DFT results

[PET-OMat-S (machine-learned potential)] Co3Mn (Pm-3m): unit cell volume (4 atoms) = 41.33 Å³
[r²SCAN+D3(BJ)+SOC] PtS2 (P6_3mc, No. 186): unit cell volume (6 atoms) = 115.3 Å³, volume per atom = 19.21 Å³